First-principles data

ScC3N5 (space group Imm2, orthorhombic) was studied in r²SCAN+rVV10, where its calculated density equals 2.32 g/cm^3, its decomposition energy (negative if stable) equals 244 meV atom⁻¹ and its E_coh equals 6.02 eV atom⁻¹.
Within vdW-DF-cx, Sn2ZnCdSb4 (space group I-4, tetragonal) is found to have a calculated density of 5.70 g/cm^3 and a N(EF) of 0.01 per eV per atom.
Within DFT (r2SCAN), MoCrTa4 (space group Amm2, orthorhombic) is found to have a calculated density of 14.58 g/cm^3, a mean nearest-neighbour distance of 2.669 Å, an a-axis length of 4.619 Å, a cell parameter along the b axis of 3.195 Å, a c of 13.45 Å and an average distance from the Cr site to its 8 nearest neighbors of 2.726 Å.
Cu3K2S2I (space group R-3m, rhombohedral) was studied in r²SCAN+rVV10, where its calculated density equals 3.45 g/cm^3 and its E_coh equals 3.57 eV atom⁻¹.
Within r²SCAN+rVV10, glassy Hf0.5Al0.39Si0.11O1.8 (remark: a learned potential made the glass) is found to have a mass density (ρ) of 6.55 g/cm^3.
Within r²SCAN+rVV10, glassy Se0.45Te0.3Ge0.17As0.08 (remark: a learned potential made the glass) is found to have a mass density (ρ) of 4.692 g/cm^3, a Young's modulus of elasticity of 15.918 GPa, a CN_avg of 2.473, an average nearest-neighbor bond length of 2.502 Å and a formation energy of -0.062 eV atom⁻¹.
Within DFT-PBEsol, Cr6Fe7 (space group R-3m, rhombohedral) (remark: doubtful) is found to have a calculated density of 8.357 g/cm^3, a mean nearest-neighbour distance of 2.294 Å, an a-axis length of 4.495 Å, a c of 23.95 Å and an average first-shell bond length around the Cr site of 2.632 Å.
Within DFT (r2SCAN), Ga5InCu (space group P4/mmm, tetragonal) (remark: elastically unstable) is found to have a calculated density of 6.77 g/cm^3.